V₂NbC (#63) by r2SCAN -> C11 471 GPa, C12 156 GPa, C13 158 GPa, C22 410 GPa, C23 175 GPa, C33 451 GPa